formula & space group & system & theory & remark & result \\
\hline
Bi₂S & P3̄m1 & - & r2SCAN+rVV10 & - & ρ_calc 8.31 g/cm³; crystal binding energy relative to isolated atoms 2.93 eV atom⁻¹; density of states at the Fermi level 0.094 per eV per atom \\
Ag₄Mg₅Pt & P4/mmm & - & r2SCAN & - & C_abs/V of a small sphere in water (400–700 nm) 15 μm²/μm³; C_abs/V of a small sphere in water (700–1350 nm) 2.3 μm²/μm³ \\
Sr3Tc2O7 & I4/mmm & - & r2SCAN & - & calculated direct band gap 1.85 eV \\
CoIn₂Sc₃ & P4/mmm & - & WC & - & calculated band gap Eg 0.0 eV \\
trigonal silver fulminate (AgCNO) & - & - & HSE06+D3(BJ) & - & calculated band gap Eg 4.3 eV \\
AsCu₅Pd₆ & Immm & - & r2SCAN & - & DOS(EF) 0.29 per eV per atom \\
Rh₅Sc₄Zr & P4/mmm & (110) face, 4.5 Å slab & HSE06 & doubtful: it includes the strain energy of another functional's geometry & surface energy per unit area 1.6 J/m^2 \\
Au₃Ge₄InSr₂ & P4̄m2 & (001) face, top layer half a plane of Sr, then Au & r2SCAN & - & workfunction 2.0 eV \\